Task: estimate the r2SCAN+rVV10 result for MgPo2Sc2Te2 (0001) (space group R-3m, No. 166).
Answer: surface energy 0.14 J/m²